r2SCAN+rVV10 predicts that amorphous Ge38Te62 (remark: a learned potential made the glass; its conductivities tend to be high) has a k_min(300 K) in the Cahill-Pohl model of 0.26 W/mK, a Cahill-Pohl lower limit to the thermal conductivity at high T of 0.26 W/mK, a vL of 2.30 km/s and a transverse sound velocity of 1.26 km/s.